With r²SCAN, we obtain for hexagonal Sc6IrP2 (space group P-62m, #189) a magnetic moment of 3.61 μB per formula unit.

Calculations on Cs3CoF6 (space group C2/m) with r2SCAN+U (remark: the magnetic order is undecided) yield a magnetic moment of 4.0 μB per formula unit.

With r²SCAN, we obtain for tetragonal Sc14MgHf (space group P4/mmm, #123) a magnetic moment of 0.00 μB per formula unit.

With r2SCAN+U, we obtain for triclinic FeNbV2O7 (space group P-1, #2) a magnetic moment of 1.00 μB per formula unit.

With PBEsol, we obtain for RbCrTe2 (space group C2/c) (remark: doubtful: it relaxed to a cell whose proportions differ from the given one's by over 8%) a magnetic moment of 0.00 μB per formula unit.

With r2SCAN+rVV10, we obtain for ScSbS3 (space group Pnma) a magnetic moment of 0.00 μB per formula unit.

Calculations on tetragonal ZnZr8N4 (space group I4/m, #87) with PBEsol yield a magnetic moment of 0.00 μB per formula unit.

With r²SCAN, we obtain for monoclinic Ag2Ni3Mn3FePd(AsO4)2(PO4)4 (space group C2, #5) a magnetic moment of 0.00 μB per formula unit.